Computed values

Formula, Space group, Functional, Result
C3H10BF4N, P21/m, r²SCAN+rVV10, electron effective mass me* along the b direction 0.91 m_0; conduction-band effective mass at 6° from [101] 0.94 m_0; electron effective mass me* at 21° from a 1.6 m_0
CrV3O8, Cm, r²SCAN+U, electron effective mass me* along the b direction 0.93 m_0; electron effective mass at 25° from the normal to the ab plane 6.6 m_0; effective mass of electrons in the [10−1] direction 26 m_0
K3AgMn2Cl8, P-3m1, r²SCAN+U+rVV10, me* in the ab plane 0.55 m_0; conduction-band effective mass along c 0.56 m_0
Ca3MoO6, C2/m, r²SCAN, electron effective mass me* along the b direction 0.82 m_0; electron effective mass along a direction 8° from [001] 1.4 m_0; effective mass of electrons at an angle of 8° to the normal of the (100) plane 5.9 m_0
BaFe2Se3, Pm, r²SCAN+rVV10, electron effective mass along a direction 2° from [001] 3.6 m_0; effective mass of electrons at an angle of 2° to the normal of the (100) plane 7.6 m_0; electron effective mass me* along the b direction 12 m_0
Pb2RhF8, P-1, r²SCAN, me* at 5° from b 5.9 m_0; electron effective mass me* at 18° from a 21 m_0
TaOBrCl2, C2/m, r²SCAN+rVV10, electron effective mass me* along the b direction 0.83 m_0; electron effective mass at 3° from the normal to the ab plane 4.3 m_0; electron effective mass me* at 3° from a 16 m_0
Zn3FeCr8S16, R3m, r²SCAN, me* in the ab plane 5.1 m_0; conduction-band effective mass along c 7.2 m_0